DFT results

C$_{18}$H$_{26}$K$_{2}$N$_{2}$O$_{4}$S$_{4}$ (#2); r2SCAN+rVV10; elastic constant C$_{45}$: -0.9 GPa; elastic constant C$_{46}$: 0.7 GPa; elastic constant C$_{56}$: -2.1 GPa
Cs2PdC2 (P-3m1); r²SCAN; elastic shear modulus: 12.3 GPa; E: 32.7 GPa; Poisson ratio: 0.33; ρ$_{calc}$: 4.46 g cm⁻³; B: 24.5 GPa; Ranganathan–Ostoja-Starzewski anisotropy index: 12
SiO$_{2}$(100) (I$\bar{4}$2d) on MgS(100) (Fm$\bar{3}$m); r2SCAN+rVV10; W$_{sep}$: 0.419 J m-2; shortest nearest-neighbour distance across the interface: 1.91 Å; potential step due to the interface dipole: 0.771 eV
CuGeO$_{3}$ (#12); r2SCAN+rVV10; magnetic moment: 0.0 μ_B/atom